Simulation summary

CaNi₂B₂ [C2/c, No. 15] / r²SCAN / elastic stiffness constant C44: 84.5 GPa / elastic stiffness constant C55: 80.9 GPa / elastic stiffness constant C66: 67.6 GPa / elastic stiffness constant C15: -1.2 GPa / elastic stiffness constant C25: -17.4 GPa / elastic stiffness constant C35: 4.7 GPa
CaAl₂Ge₂ [P6₃/mmc, No. 194] / r²SCAN / elastic stiffness constant C11: 136 GPa / elastic stiffness constant C12: 38.0 GPa / elastic stiffness constant C13: 30.8 GPa / elastic stiffness constant C33: 104 GPa / elastic stiffness constant C44: 24.2 GPa
Nb2CoRh5 [Amm2] / r²SCAN / elastic stiffness constant C44: 120 GPa / elastic stiffness constant C55: 104 GPa / elastic stiffness constant C66: 108 GPa
C7H7Cl2NO2S [P-1] / r²SCAN+rVV10 / elastic stiffness constant C24: -0.3 GPa / elastic stiffness constant C25: 0.1 GPa / elastic stiffness constant C26: -0.1 GPa / elastic stiffness constant C34: 6.4 GPa / elastic stiffness constant C35: 1.4 GPa / elastic stiffness constant C36: -0.4 GPa
TeSe₂ [P2, No. 3] / r²SCAN+rVV10 / elastic stiffness constant C46: 7.4 GPa
V₃CoNi₂ [P4/mmm, No. 123] / r²SCAN / elastic stiffness constant C11: 358 GPa / elastic stiffness constant C12: 94.4 GPa / elastic stiffness constant C13: 152 GPa / elastic stiffness constant C33: 354 GPa / elastic stiffness constant C44: 132 GPa / elastic stiffness constant C66: 17.8 GPa
BaAg₂F₈ [I4̄, No. 82] / r²SCAN / elastic stiffness constant C11: 39.2 GPa / elastic stiffness constant C12: 26.7 GPa / elastic stiffness constant C13: 20.9 GPa / elastic stiffness constant C33: 34.8 GPa / elastic stiffness constant C44: 9.2 GPa / elastic stiffness constant C66: 11.8 GPa
RhGa₂Ge [Cmcm, No. 63] / r²SCAN / elastic stiffness constant C44: 52.0 GPa / elastic stiffness constant C55: 59.6 GPa